Calculated properties

## HfMn$_{2}$Al$_{5}$ [I4/mmm]
r²SCAN results
remark: metallic, and in good metals electrons carry most of the heat
electronic thermal conductivity at 300 K from the Wiedemann–Franz law (PBEsol): 32 W/(m K)
bulk/shear modulus ratio: 1.12
v$_{l}$: 6.27 km s⁻¹
transverse sound velocity: 4.01 km s⁻¹
average acoustic velocity: 4.41 km s⁻¹
Debye characteristic temperature: 530 K
theoretical minimum κ$_{L}$: 1.3 W/(m K)

## HfRh3Zn2 [P-3m1]
r²SCAN results
remark: metallic, and in good metals electrons carry most of the heat
electronic thermal conductivity from the Wiedemann–Franz law at 300 K: 71 W/(m K)
bulk/shear modulus ratio: 2.50
v$_{l}$: 5.06 km s⁻¹
transverse sound velocity: 2.58 km s⁻¹
average acoustic velocity: 2.90 km s⁻¹
Debye characteristic temperature: 354 K
theoretical minimum κ$_{L}$: 0.96 W/(m K)

## Sc$_{3}$Ni$_{2}$Ga [P4/mmm]
r²SCAN results
remark: metallic, and in good metals electrons carry most of the heat
electronic thermal conductivity from the Wiedemann–Franz law at 300 K: 32 W/(m K)
bulk/shear modulus ratio: 2.22
v$_{l}$: 5.58 km s⁻¹
transverse sound velocity: 2.96 km s⁻¹
average acoustic velocity: 3.31 km s⁻¹
Debye characteristic temperature: 386 K
theoretical minimum κ$_{L}$: 0.98 W/(m K)

## CaLaIrZn [Amm2]
r²SCAN results
remark: metallic, and in good metals electrons carry most of the heat
electronic thermal conductivity from the Wiedemann–Franz law at 300 K: 18 W/(m K)
bulk/shear modulus ratio: 2.34
v$_{l}$: 3.58 km s⁻¹
transverse sound velocity: 1.87 km s⁻¹
average acoustic velocity: 2.09 km s⁻¹
Debye characteristic temperature: 214 K
theoretical minimum κ$_{L}$: 0.48 W/(m K)

## MgIr$_{4}$Zn$_{2}$Ga [P4/mmm]
r²SCAN results
remark: metallic, and in good metals electrons carry most of the heat
electronic thermal conductivity from the Wiedemann–Franz law at 300 K: 150 W/(m K)
bulk/shear modulus ratio: 2.07
v$_{l}$: 4.85 km s⁻¹
transverse sound velocity: 2.63 km s⁻¹
average acoustic velocity: 2.94 km s⁻¹
Debye characteristic temperature: 364 K
theoretical minimum κ$_{L}$: 0.98 W/(m K)

## HfCd [P4/nmm]
r²SCAN results
remark: metallic, and in good metals electrons carry most of the heat
electronic thermal conductivity from the Wiedemann–Franz law at 300 K: 42 W/(m K)
bulk/shear modulus ratio: 2.25
v$_{l}$: 3.51 km s⁻¹
transverse sound velocity: 1.86 km s⁻¹
average acoustic velocity: 2.08 km s⁻¹
Debye characteristic temperature: 223 K
theoretical minimum κ$_{L}$: 0.52 W/(m K)

## ordered LaRuGe$_{0.5}$Si$_{0.5}$ [P4mm]
r²SCAN results
remark: metallic, and in good metals electrons carry most of the heat
electronic thermal conductivity from the Wiedemann–Franz law at 300 K: 11 W/(m K)
bulk/shear modulus ratio: 1.86
v$_{l}$: 4.10 km s⁻¹
transverse sound velocity: 2.29 km s⁻¹
average acoustic velocity: 2.55 km s⁻¹
Debye characteristic temperature: 272 K
theoretical minimum κ$_{L}$: 0.62 W/(m K)

## RhPd$_{4}$Zn$_{5}$ [P4/mmm]
r²SCAN results
remark: metallic, and in good metals electrons carry most of the heat
electronic thermal conductivity from the Wiedemann–Franz law at 300 K: 110 W/(m K)
bulk/shear modulus ratio: 4.42
v$_{l}$: 4.60 km s⁻¹
transverse sound velocity: 1.92 km s⁻¹
average acoustic velocity: 2.17 km s⁻¹
Debye characteristic temperature: 269 K
theoretical minimum κ$_{L}$: 0.82 W/(m K)